r2SCAN+rVV10 gives triclinic C₁₃H₁₄N₂ [P1̄] a conduction-band effective mass at 16° from [101̄] of 1.6 mₑ, a conduction-band effective mass at 24° from [111] of 4.6 mₑ and a conduction-band effective mass at 5° from [11̄0] of 11 mₑ.

r2SCAN+rVV10 gives orthorhombic TaSe₂ (tantalum(IV) selenide) [Fmm2] a m_e*[100] of 1.1 mₑ, a m_e*[001] of 1.8 mₑ and an electron effective mass along the b axis of 4.0 mₑ.

DFT-r2SCAN gives orthorhombic WCaSr₂N₄ [Pmn2₁] a m_e*[001] of 0.87 mₑ, a m_e*[100] of 1.4 mₑ and an electron effective mass along the b axis of 3.9 mₑ.

DFT-r2SCAN predicts that Na3Pa3UN8 [R-3m] has an in-plane electron effective mass m*_ab of 18 mₑ and a m_e*[001] of 6.5 mₑ.